Calculated properties

compound; space group; case; functional; surface energy per unit area [J m⁻²]
Sr3Pt2; R-3; (10-10) surface; r²SCAN+rVV10; 0.78